Computed values

Formula  Symmetry  Method  Ce(III) 5d level depth below EC (est.) [eV]
Y2Si3O3N4  P-421m  r2SCAN+U, at the ground state's structure  0.49
tetragonal LaSCl  #129  PBEsol, at the ground state's structure  0.43